Simulation summary

With r²SCAN + spin-orbit coupling, we obtain for electrons in SrMgB2O5 [P21/c] a Seebeck coefficient at 300 K (doping 1e+18 per cm³) of -405 μV/K and a Seebeck coefficient at 300 K (doping 1e+19 per cm³) of -214 μV/K. Calculations on electrons in the conduction band of rhombohedral ordered Cd$_{0.5}$Zn$_{0.5}$Se$_{0.5}$S$_{0.5}$ [R3m, No. 160] with HSE06 + spin-orbit coupling yield a Seebeck coefficient at 300 K (doping 1e+18 per cm³) of -257 μV/K, a Seebeck coefficient at 300 K (doping 1e+19 per cm³) of -96 μV/K and a Seebeck coefficient at 300 K (doping 1e+20 per cm³) of -26 μV/K. Calculations on electrons in the conduction band of monoclinic Ca$_{2}$LaAgSe$_{4}$ [P2/m, No. 10] with HSE06 + spin-orbit coupling yield a Seebeck coefficient at 300 K (doping 1e+18 per cm³) of -477 μV/K, a Seebeck coefficient at 300 K (doping 1e+19 per cm³) of -282 μV/K, a Seebeck coefficient at 300 K (doping 1e+20 per cm³) of -115 μV/K and a Seebeck coefficient at 300 K (doping 1e+21 per cm³) of -16 μV/K. With r²SCAN + spin-orbit coupling, we obtain for electrons in LaGaO3 [Imma] a Seebeck coefficient at 300 K (doping 1e+18 per cm³) of -388 μV/K, a Seebeck coefficient at 300 K (doping 1e+19 per cm³) of -199 μV/K and a Seebeck coefficient at 300 K (doping 1e+20 per cm³) of -61 μV/K. With r²SCAN + spin-orbit coupling, we obtain for electrons in the conduction band of tetragonal AgScCr$_{2}$O$_{8}$ [I$\bar{4}$m2, No. 119] (remark: The undoped crystal's own electrons and holes change the coefficient by 10 μV/K or more up to 10¹⁹ per cm³ at 900 K, and the second set's often at heavier doping and lower temperature too. Those values hang on the gap, and on giving electrons and holes the same relaxation time. r2SCAN usually makes a gap too narrow. HSE06 gives these bands a gap of 1.73 eV) a Seebeck coefficient at 300 K (doping 1e+18 per cm³) of -537 μV/K, a Seebeck coefficient at 300 K (doping 1e+19 per cm³) of -340 μV/K, a Seebeck coefficient at 300 K (doping 1e+20 per cm³) of -158 μV/K and a Seebeck coefficient at 300 K (doping 1e+21 per cm³) of -43 μV/K. With r²SCAN + spin-orbit coupling, we obtain for electrons in Ag2GeF6 [P21/c] a Seebeck coefficient at 300 K (doping 1e+18 per cm³) of -412 μV/K, a Seebeck coefficient at 300 K (doping 1e+19 per cm³) of -220 μV/K and a Seebeck coefficient at 300 K (doping 1e+20 per cm³) of -72 μV/K. With HSE06 + spin-orbit coupling, we obtain for p-type carriers in tetragonal Ag$_{2}$MgGeO$_{4}$ [I$\bar{4}$, No. 82] a Seebeck coefficient at 300 K (doping 1e+18 per cm³) of 761 μV/K, a Seebeck coefficient at 300 K (doping 1e+19 per cm³) of 563 μV/K, a Seebeck coefficient at 300 K (doping 1e+20 per cm³) of 365 μV/K and a Seebeck coefficient at 300 K (doping 1e+21 per cm³) of 172 μV/K. With HSE06 + spin-orbit coupling, we obtain for electrons in the conduction band of fluoborite (Mg$_{3}$(BO$_{3}$)F$_{3}$) a Seebeck coefficient at 300 K (doping 1e+18 per cm³) of -407 μV/K, a Seebeck coefficient at 300 K (doping 1e+19 per cm³) of -216 μV/K and a Seebeck coefficient at 300 K (doping 1e+20 per cm³) of -70 μV/K. With r²SCAN + spin-orbit coupling, we obtain for electrons in Cs3CdCl5 [I4/mcm] a Seebeck coefficient at 300 K (doping 1e+18 per cm³) of -420 μV/K, a Seebeck coefficient at 300 K (doping 1e+19 per cm³) of -229 μV/K, a Seebeck coefficient at 300 K (doping 1e+20 per cm³) of -78 μV/K and a Seebeck coefficient at 300 K (doping 1e+21 per cm³) of -12 μV/K. Calculations on electrons in the conduction band of hexagonal CsTbS$_{2}$ [P6$_{3}$/mmc, No. 194] with HSE06 yield a Seebeck coefficient at 300 K (doping 1e+18 per cm³) of -512 μV/K, a Seebeck coefficient at 300 K (doping 1e+19 per cm³) of -316 μV/K, a Seebeck coefficient at 300 K (doping 1e+20 per cm³) of -139 μV/K and a Seebeck coefficient at 300 K (doping 1e+21 per cm³) of -32 μV/K. With r²SCAN + spin-orbit coupling, we obtain for electrons in the conduction band of orthorhombic BaY$_{2}$ZnO$_{5}$ [Pnma, No. 62] a Seebeck coefficient at 300 K (doping 1e+18 per cm³) of -549 μV/K, a Seebeck coefficient at 300 K (doping 1e+19 per cm³) of -354 μV/K, a Seebeck coefficient at 300 K (doping 1e+20 per cm³) of -181 μV/K and a Seebeck coefficient at 300 K (doping 1e+21 per cm³) of -42 μV/K. With r²SCAN + spin-orbit coupling, we obtain for electrons in the conduction band of hexagonal Hf$_{2}$TlC [P6$_{3}$/mmc, No. 194] (remark: The undoped crystal's own electrons and holes change the coefficient by 10 μV/K or more up to 10²¹ per cm³ at 300 K, up to 10²¹ at 600 K and up to 10²¹ at 900 K, and the second set's often at heavier doping and lower temperature too. Those values, of which some even have their sign reversed, hang on the overlap, and on giving electrons and holes the same relaxation time. r2SCAN can close a real gap. HSE06 gives these bands no gap) a Seebeck coefficient at 300 K (doping 1e+18 per cm³) of 7 μV/K, a Seebeck coefficient at 300 K (doping 1e+19 per cm³) of 7 μV/K, a Seebeck coefficient at 300 K (doping 1e+20 per cm³) of 7 μV/K and a Seebeck coefficient at 300 K (doping 1e+21 per cm³) of 4 μV/K.